First-principles data

skutterudite CeRu4P12 by DFT-r2SCAN => mean Bader basin volume (Ce) 18.6 Å³, mean Bader basin volume (Ru) 14.9 Å³, mean Bader basin volume (P) 15.3 Å³